Crystal; Symmetry; Functional; Hyperbolic bandwidth [eV]; Mean interband ε″ (800–2500 nm)
Pt₅RhY₆; Immm, No. 71; r2SCAN; 0.00; 9.8
PdHf; Cmcm, No. 63; r2SCAN; 0.00; 43
Al₁₀Pd₂La; Fmmm, No. 69; r2SCAN; 0.00; 67
Ca3LaPd2; Pmc21; r2SCAN; 0.00; 38
Sc3ZrC2Te2; P3m1; r2SCAN; 0.25; 8.3
Ir₂NbMg; P4/mmm, No. 123; r2SCAN; 0.00; 18
InCuMg; Pnma, No. 62; r2SCAN; 0.00; 44
GaAg₂LaGe; P4/nmm, No. 129; r2SCAN; 0.00; 30
InHfPd₂; P4/mmm, No. 123; r2SCAN; 0.00; 29
AlCuNiCa; R3m, No. 160; r2SCAN; 0.00; 14
NbTaP; Pnma, No. 62; r2SCAN; 0.00; 52
ZnCuZr₄; I422, No. 97; r2SCAN; 0.00; 54
GaPdLa; Pnma, No. 62; r2SCAN; 0.00; 49
Pt2Cu3Zn4; C2/m; r2SCAN; 0.00; 38
Bi₂Sr₄N; I4/mmm, No. 139; r2SCAN+rVV10; 0.08; 7.7
Al₂Au₄AgY; R3̄m, No. 166; r2SCAN; 0.00; 50